Computed values

With r2SCAN+rVV10, we obtain for Au(111)/KLaO₂(0001) (remark: this method failed a lab check: work of separation) an interface separation energy of 0.514 J/m^2.